[r2SCAN] CdGeO3 perovskite, 300 K: lattice thermal conductivity = 7.0 W/m·K, monoisotopic lattice thermal conductivity = 7.1 W/m·K, phonon thermal conductivity κ_ph in grains of size 100 nm = 4.6 W/m·K, lattice thermal diffusivity = 2.2 mm²/s, constant-volume volumetric heat capacity ρc_v = 3.14 MJ/(m³ K), anharmonic phonon linewidth as a percentage of phonon frequency (weighted by heat capacity) = 2.6
[r2SCAN+rVV10] Cs2LiInBi2 [Ibam]: mean atomic volume = 38.1 A^3/atom